Simulation summary

## Pt₇Ni₂ (No. 162), collinear AFM, moments changing sign from one (112̄0) plane to the next
GGA-PBEsol results
electronic DOS in a window of about ±0.4 eV centered on the Fermi energy: 1.557 states/eV per atom
maximum site-projected spin moment: 0.674 μB
relative energy E_rel (FM-initialized state taken as zero): 23.68 meV per Ni atom

## Ti₂CoNi₃Al₁₀ (No. 38)
HSE12s results
electronic DOS in a window of about ±0.4 eV centered on the Fermi energy: 0.233 states/eV per atom
mixing energy relative to TiNi₂Al₅ and TiCo₂Al₅ in the I4/mmm structure: 7.615 meV/atom

## Ti₂MoPd (No. 225), neutral Pd antisite on the Ti site, 32-atom supercell
AM05 results
electronic DOS in a window of about ±0.4 eV centered on the Fermi energy: 0.718 states/eV per atom

## Ti3Ni2Au3 (P-62m), Pt substituting for Au, 1 in 9
HSE results
electronic DOS in a window of about ±0.4 eV centered on the Fermi energy: 0.483 states/eV per atom

## Ca₂Ir₃ZnGa₄ (No. 115), neutral C interstitial, 30-atom supercell
DFT-LDA results
electronic DOS in a window of about ±0.4 eV centered on the Fermi energy: 0.453 states/eV per atom

## Zr₄TaAl (No. 38)
r²SCAN results
electronic DOS in a window of about ±0.4 eV centered on the Fermi energy: 0.994 states/eV per atom
highest Γ-point phonon frequency of the simulation cell: 274.5 1/cm

## CoPb₂ (No. 140)
DFT-LDA results
electronic DOS in a window of about ±0.4 eV centered on the Fermi energy: 0.837 states/eV per atom
Hill-averaged shear modulus GH: 40.46 GPa
Hill-averaged Young's modulus: 106.5 GPa
elastic stiffness c11: 175.4 GPa
elastic stiffness c12: 52.32 GPa
elastic stiffness c13: 62.90 GPa

## La₃RhAl₃Ge₂ (No. 157), neutral vacant La site, 27-atom supercell
r²SCAN results
electronic DOS in a window of about ±0.4 eV centered on the Fermi energy: 0.375 states/eV per atom

## Nb₂GaSn₃ (No. 43)
r²SCAN results
electronic DOS in a window of about ±0.4 eV centered on the Fermi energy: 0.489 states/eV per atom

## W₃CrB₄ (No. 1), Se replacing B (site 4 of 4), 1 in every 16 substituted
r²SCAN results
electronic DOS in a window of about ±0.4 eV centered on the Fermi energy: 0.424 states/eV per atom

## TiZrSeTe₃ (No. 1)
r²SCAN results
electronic DOS in a window of about ±0.4 eV centered on the Fermi energy: 0.325 states/eV per atom

## SnAs (I4mm)
GGA-PBEsol results
electronic DOS in a window of about ±0.4 eV centered on the Fermi energy: 0.332 states/eV per atom

## ZrNi2Cu (I4/mmm), neutral Zr-on-Ni antisite, 32-atom cell
r²SCAN results
electronic DOS in a window of about ±0.4 eV centered on the Fermi energy: 0.517 states/eV per atom

## Pt₅AgSi (No. 123), Ga replacing Si, 1 in every 4 substituted
r²SCAN results
electronic DOS in a window of about ±0.4 eV centered on the Fermi energy: 0.700 states/eV per atom

## MgTiPd (No. 129)
AM05 results
remark: doubtful
electronic DOS in a window of about ±0.4 eV centered on the Fermi energy: 0.566 states/eV per atom

## ScVIr6 (P4/mmm)
r²SCAN results
electronic DOS in a window of about ±0.4 eV centered on the Fermi energy: 0.753 states/eV per atom
mixing energy relative to VIr₃ and ScIr₃ in the Pm3̄m structure: -14.78 meV/atom